At the r2SCAN level, Y6Rh5Ag (space group Immm) shows a mean Bader charge (Y) of 1.61 e, a mean Bader charge (Rh) of -1.70 e and a mean Bader charge (Ag) of -1.15 e.
According to WC, the (010) surface of TiNbMoCo (space group Imm2) (8.5 Å film) (remark: doubtful: it includes the strain energy of another functional's geometry) has a surface energy of 2.4 J/m².
According to r2SCAN, MgCdO2 (space group P3m1) has a net moment of 0.0 μB per atom.
According to HISS, orthorhombic ScGe2 (space group Cmcm, no. 63) (-2.4% (001) biaxial strain) has a volume of 17 Å³ per atom.
At the r2SCAN level, tetragonal Y2Ni2Rh5Zn (space group P4/mbm, no. 127) shows a field gradient Vzz (Zn) of -3.99 ×10²¹ V/m², a field gradient's asymmetry (Zn) of 0.00, a quadrupole coupling size (Zn) of 11.8 MHz and a highest NQR line (Zn) of 3.53 MHz.
At the r²SCAN+rVV10 level, triclinic C16H28CoN2O8 (space group P-1, no. 2) shows a field gradient Vzz (N) of -8.15 ×10²¹ V/m², a field gradient's asymmetry (N) of 0.02, a quadrupole coupling size (N) of 4.03 MHz, a highest NQR line (N) of 3.04 MHz, a field gradient Vzz (Co) of 12.7 ×10²¹ V/m² and a field gradient's asymmetry (Co) of 0.81.
At the HSE06 level, the As vacancy next to an O-on-As substitution in cubic AlAs (remark: the host may rearrange around O_As–v_As(0); O_As–v_As can rearrange into a lower defect) shows a binding energy (positive if they attract) (Fermi level at mid-gap) of 0.82 eV and a binding energy (positive if they attract) (between neutral defects) of 1.52 eV.
At the r2SCAN level, monoclinic AgBO2(130) (space group Cc, no. 9) (terminated by O (out of AgO), with AgB beneath and, on the other side, terminated by Ag (out of AgO), with O beneath) shows a mean surface energy of 0.55 J/m² and a mean tensile surface stress averaged over directions of 0.2 N/m.
According to r2SCAN, hexagonal HfZrTi (space group P-6m2, no. 187) has an electrons per atom (filled shells, Hf 5d) of 2.9, a band centre from the Fermi level (filled shells, Hf 5d) of -1.73 eV, an electrons per atom (filled shells, Zr 4d) of 3.3, a band centre from the Fermi level (filled shells, Zr 4d) of -1.61 eV, an electrons per atom (filled shells, Ti 3d) of 2.9 and a band centre from the Fermi level (filled shells, Ti 3d) of -1.25 eV.
At the HSE06 level, a Cr-on-Te substitution in monoclinic Ge(TeO3)2 (space group P2_1/c, no. 14) shows a transition level above valence band (+2/+1) of 0.73 eV, a transition level below conduction band (+2/+1) of 4.65 eV, a transition level above valence band (+1/0) of 1.90 eV, a transition level below conduction band (+1/0) of 3.48 eV, a transition level above valence band (0/-1) of 2.37 eV and a transition level below conduction band (0/-1) of 3.01 eV.
At the r2SCAN level, rhombohedral Y3Ni8Ir (space group R-3m, no. 166) shows a magnetisation of 0.15 T and a spin polarisation at Fermi level of -29 %.
According to r2SCAN, monoclinic BaPt4As6 (space group C2/c, no. 15) has a mean on site force constant (Ba) of 79 N/m, a mean on site force constant (Pt) of 208 N/m and a mean on site force constant (As) of 206 N/m.
At the HSE06 with spin–orbit coupling level, free carriers (electrons) in orthorhombic Ag2SiTe3 (space group Cmc2_1, no. 36) shows a Seebeck coefficient at 900 K (doping 1e+18 per cm³) of -657 μV/K, a Seebeck coefficient at 900 K (doping 1e+19 per cm³) of -475 μV/K, a Seebeck coefficient at 900 K (doping 1e+20 per cm³) of -284 μV/K and a Seebeck coefficient at 900 K (doping 1e+21 per cm³) of -115 μV/K.
At the r2SCAN level, orthorhombic Zr2IrAu (space group Amm2, no. 38) shows an elastic constant (C44) of 25.1 GPa, an elastic constant (C55) of 84.6 GPa and an elastic constant (C66) of 94.2 GPa.
According to r2SCAN, tetragonal MgIn2ZrN4 (space group I-42m, no. 121) has a static permittivity of 11.
According to r2SCAN, orthorhombic La3Ag9Au2 (space group Immm, no. 71) has a permittivity at 633 nm (ε1) of -8.8 and a permittivity at 633 nm (ε2) of 13.
At the r2SCAN level, orthorhombic La11Ni4Zn9 (space group Cmmm, no. 65) shows an energy of formation of -0.3 eV per atom.
At the r2SCAN level, cubic Mg11Rh2 (space group I-43m, no. 217) shows a field gradient Vzz (Rh) of 0.62 ×10²¹ V/m² and a field gradient's asymmetry (Rh) of 0.00.
At the r2SCAN level, monoclinic K5CmMo4O16 (space group P2/m, no. 10) shows an electrons per atom (filled shells, K 3p) of 6.0, a band centre from the valence band top (filled shells, K 3p) of -11.56 eV, an electrons per atom (filled shells, Cm 6d) of 1.1, a band centre from the valence band top (filled shells, Cm 6d) of -3.33 eV, an electrons per atom (filled shells, Cm 5f) of 7.1 and a band centre from the valence band top (filled shells, Cm 5f) of -0.75 eV.
At the r²SCAN+rVV10 level, a film of tetragonal Sn(110) on monoclinic Mg3P2O8(011) shows a shortest distance across of 2.20 Å and an interface dipole of -0.111 eV.
At the PET-OMAD-S (machine-learned potential) level, monoclinic Sn3S2Se (space group C2/c, no. 15) shows a shear modulus (Hill average) of 23.17 GPa, a Young's modulus (Hill average) of 60.87 GPa, a Poisson's ratio (Hill average) of 0.314, a longitudinal speed of sound in a polycrystal of 3.889 km/s, a transverse speed of sound in a polycrystal of 2.027 km/s and an elastic Debye temperature of 232.5 K.
According to r²SCAN with HSE06's shift, non-crystalline Hf0.35Lu0.29Al0.2Si0.16O1.755 (remark: a learned potential made the glass) has a computed Tauc gap of 5.76 eV and a refractive index at 633 nm of 1.890.
According to r²SCAN+rVV10 shifted to the HSE06 gap, triclinic MgSO4·11H2O (space group P-1, no. 2) has an onset of direct absorption at 1 per μm of 7.64 eV, a computed onset above band gap of 0.54 eV, an onset of direct absorption at 10 per μm of 9.05 eV, a direct absorption at 589 nm of 0.00 per μm and an efficiency of an ideal solar cell 0.5 μm thick by direct absorption of 0.0 %.
At the PBEsol level, orthorhombic CaSiPAs (space group I2_12_12_1, no. 24) (remark: without LO-TO splitting) shows a top optical phonon of 493 cm⁻¹.
According to r2SCAN, orthorhombic HfNb2C2 (space group Immm, no. 71) has a quadrupole coupling size (Nb) of 88.2 MHz, a highest NQR line (Nb) of 14.5 MHz, a field gradient Vzz (C) of -0.56 ×10²¹ V/m² and a field gradient's asymmetry (C) of 0.02.
According to r2SCAN, orthorhombic VFe2Pd6 (space group Fmmm, no. 69) (-3% axial strain along [001] at fixed cross-section) (remark: doubtful) has a net moment of 0.6 μB per atom.
At the vdW-DF2 level, monoclinic Ga4P2NSb (space group Cm, no. 8) shows a density of states within about 0.4 eV of the Fermi level of 0.122 states/eV per atom.
According to r²SCAN with spin–orbit coupling, SrLa2O4 (space group Cmcm) has a valence spin splitting of 0.00 meV, a valence spin splitting coefficient α of 0.00 eV Å, a conduction spin splitting of 0.00 meV and a conduction spin splitting coefficient α of 0.00 eV Å.
At the r²SCAN with spin–orbit coupling level, free holes in cubic Sr3B2N4 (space group Pm-3m, no. 221) shows a Seebeck coefficient at 300 K (doping 1e+18 per cm³) of 571 μV/K, a Seebeck coefficient at 300 K (doping 1e+19 per cm³) of 374 μV/K, a Seebeck coefficient at 300 K (doping 1e+20 per cm³) of 190 μV/K and a Seebeck coefficient at 300 K (doping 1e+21 per cm³) of 58 μV/K.
At the r²SCAN+rVV10 level, monoclinic Cs2YCuI6 (space group C2/m, no. 12) shows a volume of 41 Å³ per atom.
According to r2SCAN, the neutral Ca vacancy in orthorhombic Ca5Sn2Te8 (space group Immm, no. 71) (at the Ca-rich extreme) has a defect formation energy of 4.4 eV.
According to r²SCAN+rVV10, orthorhombic ClF3 (space group Pnma, no. 62) has a nearest neighbours (Cl–F) of 1.61 Å.